1. NbP (#109): rSCAN frequency of the lowest Γ-point optical mode (negative values denote imaginary frequencies) 182.1 cm⁻¹
2. delafossite InCuO$_{2}$ (#166): DFT (PBEsol) frequency of the lowest Γ-point optical mode (negative values denote imaginary frequencies) 123.5 cm⁻¹, lattice thermal conductivity (κ$_{xx}$ + κ$_{yy}$ + κ$_{zz}$)/3 at 300 K 26.91 W/m-K, in-plane (⊥ c) lattice thermal conductivity at 300 K 24.17 W/m-K, c-axis lattice thermal conductivity at 300 K 32.38 W/m-K, lattice thermal conductivity (κ$_{xx}$ + κ$_{yy}$ + κ$_{zz}$)/3 at 300 K with one isotope per element 27.52 W/m-K